DFT results

According to r²SCAN+rVV10, Cs2NiTe4 [Cmcm] has a cell volume of 1120 Å³, a number of formula units Z of 4 and a volume per atom of 40.01 Å³.